Simulation summary

DFT (r2SCAN) gives Ag₂CdSiSeTe₃ [Cm] a V/N of 30.0 Å³/atom.
r2SCAN+rVV10 predicts that C₂₆H₂₀B₂Cl₂N₄O₄ [P1̄] has a bulk modulus K of 14 GPa.
hybrid DFT (HSE06) gives Mn incorporated on the Co sublattice (MnCo) in CoSnF₆ [R3̄] (sublattice concentration 1/4) a calculated largest energy gap near the Fermi level of 3.844 eV, a calculated highest occupied to lowest unoccupied eigenvalue gap of 3.844 eV, a net spin magnetisation per cell of 14 μB and a maximum local spin moment of 4.651 μB.
hybrid DFT (HSE06) predicts that Mg incorporated on the La sublattice (MgLa) in Ba₂LaTaO₆ [C2/m] has a (+/-) level relative to the valence band maximum of 1.01 eV and a (+/-) level's depth below the conduction band minimum of 4.08 eV.
hybrid DFT (HSE06) predicts that interstitial P in black P [Cmce] (remark: further charges may be stable) has a (0/-) level relative to the valence band maximum of 0.02 eV.
DFT (r2SCAN) gives Cd₃In [Pm3̄m] a dNN(Cd–Cd) of 3.18 Å and a shortest Cd–In bond length of 3.18 Å.
r2SCAN with spin–orbit coupling gives Ba₃GeO₅ [P4̄3m] a spin-orbit split-off energy of 0.022 eV, a valence-band spin splitting of 0.00 meV and a SOC-induced conduction-band spin splitting of 0.00 meV.
DFT (r2SCAN) predicts that Sc₂NiPdSb₂ [Pm] has a shortest Ni–Sb bond length of 2.63 Å, a shortest Sc–Ni bond length of 2.63 Å, a shortest Sc–Pd bond length of 2.69 Å and a shortest Pd–Sb bond length of 2.71 Å.